Simulation summary

r2SCAN with spin-orbit coupling in second variation gives La$_5$Mn$_3$N$_8$ [P4/mmm] an orbital moment m$_L$ of the most magnetic atom calculated with r²SCAN of -0.003 μB. r2SCAN with spin-orbit coupling in second variation gives Mn3Al10 [P63/mmc] an orbital moment m$_L$ of the most magnetic atom calculated with r²SCAN of 0.012 μB.